Computed values

According to r2SCAN meta-GGA, a (101̄0) slab of Zr₉CoPd₉Pb₈Bi (P31m, #157) has a work function Φ of 4.22 eV.
At the r2SCAN meta-GGA level, a (100) slab of iron aluminum silicide Fe₂Al₃Si₃ (P2₁/c, #14) (NSP calculation) shows a work function Φ of 4.35 eV.
According to r2SCAN meta-GGA, a (101̄1) slab of La₅Si₃O₁₃ (P6₃/m, #176) (terminated by a half-occupied layer of O, with La, O, a half-occupied layer of O and LaSiO beneath) has a work function Φ of 2.87 eV.
According to r2SCAN meta-GGA, the (110) surface of Ta3W (P4/mmm) has a work function Φ of 4.84 eV.
According to r2SCAN meta-GGA, the (0001) surface of Zr5Ge3N (P63/mcm) (ending in Zr2N over Zr3Ge3) has a work function Φ of 2.57 eV.
At the r2SCAN+SOC level, a (001) slab of yttrium hafnium phosphide Y₂HfP₃ (I4/mmm, #139) (16.3 Å thin film) shows a work function Φ of 2.97 eV.
According to r2SCAN meta-GGA, a (101̄1) slab of tungsten osmium nitride W₂OsN (P6₃/mmc, #194) has a work function Φ of 4.92 eV.
According to r2SCAN meta-GGA, the (10-11) surface of V2GaC (P63/mmc) (ending in Ga over V) has a work function Φ of 4.26 eV.